Calculated properties

crystal & symmetry & theory & electronic heat capacity coefficient γ [mJ/(mol K²)] & experimental value \\
\hline
CoAuAgIn$_2$ & P3m1, trigonal & PBEsol+DMFT & 20.660 & - \\
Mn$_3$As & Pm-3n, cubic & PBEsol+DMFT & 50.48 & - \\
TaWMo$_2$N$_4$ & Amm2, orthorhombic & PBEsol+DMFT & 9.280 & - \\
Ti$_2$GeC MAX phase & - & PBEsol+DMFT & 5.188 & Sommerfeld coefficient 4.8 mJ/(mol K²) (MAX phase, low-temperature heat capacity) \\